Rh-Fe-Ir compound Rh6FeIr in P-3m1, (2+2) SL
functional: MACE-MPA-0 (machine-learned potential)
Voigt–Reuss–Hill shear modulus: 122.1 GPa
Young's modulus (Voigt–Reuss–Hill average): 316.6 GPa
Hill-averaged Poisson ratio: 0.296
longitudinal wave speed c_L in a polycrystal: 5.731 km/s
polycrystalline transverse sound velocity: 3.084 km/s
θ_D from elastic constants: 425.4 K

MgSnSbAs in Cc
functional: PET-MAD-S 1.6+D3(BJ) (machine-learned potential)
Voigt–Reuss–Hill shear modulus: 18.61 GPa
Young's modulus (Voigt–Reuss–Hill average): 49.22 GPa
maximum zone-centre phonon frequency ω_max of the modelled cell: 297.5 cm⁻¹
Hill-averaged Poisson ratio: 0.322
longitudinal wave speed c_L in a polycrystal: 3.919 km/s
polycrystalline transverse sound velocity: 2.008 km/s

La-Cu-Au compound La2CuAu in Amm2
functional: PET-MAD-S 1.6 (machine-learned potential)
Voigt–Reuss–Hill shear modulus: 13.01 GPa
Young's modulus (Voigt–Reuss–Hill average): 36.28 GPa
Hill-averaged Poisson ratio: 0.395
longitudinal wave speed c_L in a polycrystal: 2.960 km/s
polycrystalline transverse sound velocity: 1.234 km/s
θ_D from elastic constants: 140.0 K

Ga6N8SiZn in P-42m
functional: PET-MAD-S 1.6 (machine-learned potential)
Voigt–Reuss–Hill shear modulus: 111.1 GPa
Young's modulus (Voigt–Reuss–Hill average): 279.0 GPa
c11: 279.9 GPa
c12: 146.0 GPa
c13: 146.9 GPa
c33: 271.5 GPa

CsKOsO4 (cesium potassium osmium oxide) in I-4
functional: MACE-MPA-0 (machine-learned potential)
Voigt–Reuss–Hill shear modulus: 3.32 GPa
Young's modulus (Voigt–Reuss–Hill average): 9.38 GPa
c11: 33.70 GPa
c12: 15.08 GPa
c13: 12.41 GPa
c33: 22.29 GPa

As2BGa2N in P3m1
functional: PET-OMat-S (machine-learned potential)
Voigt–Reuss–Hill shear modulus: 54.23 GPa
Young's modulus (Voigt–Reuss–Hill average): 136.3 GPa
c11: 152.8 GPa
c12: 49.20 GPa
c13: 57.82 GPa
c33: 221.8 GPa

Ta-V-Cr-Mn compound Ta7VCr2Mn2 in I4mm
functional: PET-OMat-S (machine-learned potential)
Voigt–Reuss–Hill shear modulus: 73.23 GPa
Young's modulus (Voigt–Reuss–Hill average): 196.4 GPa
maximum zone-centre phonon frequency ω_max of the modelled cell: 269.4 cm⁻¹
energy of mixing ΔE_mix (reference states: V4CrMn and Ta4CrMn, both in space group P4/mmm): 24.18 meV atom⁻¹
Hill-averaged Poisson ratio: 0.341
longitudinal wave speed c_L in a polycrystal: 4.712 km/s

FrScSe2 (francium scandium selenide) in P63/mmc
functional: SG4
Voigt–Reuss–Hill shear modulus: 25.09 GPa
Young's modulus (Voigt–Reuss–Hill average): 62.76 GPa
c11: 69.76 GPa
c12: 25.23 GPa
c13: 24.50 GPa

ordered TiGa0.2Al0.8 in P4/mmm
functional: PET-MAD-S 1.6 (machine-learned potential)
Voigt–Reuss–Hill shear modulus: 69.54 GPa
Young's modulus (Voigt–Reuss–Hill average): 173.1 GPa
c11: 209.2 GPa
c12: 45.53 GPa
c13: 84.55 GPa
c33: 169.0 GPa

TiVRu2N2 (titanium vanadium ruthenium nitride) in Imm2
functional: PET-OMAD-S (machine-learned potential)
remark: doubtful: the cell is unstable against strain in DFT
Voigt–Reuss–Hill shear modulus: 114.0 GPa
Young's modulus (Voigt–Reuss–Hill average): 295.6 GPa
Hill-averaged Poisson ratio: 0.296
longitudinal wave speed c_L in a polycrystal: 6.910 km/s
polycrystalline transverse sound velocity: 3.717 km/s
θ_D from elastic constants: 555.0 K

ScLaO3 in C2/c
functional: MACE-MPA-0 (machine-learned potential)
Voigt–Reuss–Hill shear modulus: 72.77 GPa
Young's modulus (Voigt–Reuss–Hill average): 186.0 GPa
maximum zone-centre phonon frequency ω_max of the modelled cell: 661.7 cm⁻¹
Hill-averaged Poisson ratio: 0.278
longitudinal wave speed c_L in a polycrystal: 6.458 km/s
polycrystalline transverse sound velocity: 3.580 km/s

FPoRb3 in Pm-3m
functional: PET-MAD-S 1.6 (machine-learned potential)
Voigt–Reuss–Hill shear modulus: 11.36 GPa
Young's modulus (Voigt–Reuss–Hill average): 28.48 GPa
c11: 38.80 GPa
c12: 9.40 GPa
c44: 9.56 GPa
Hill-averaged Poisson ratio: 0.253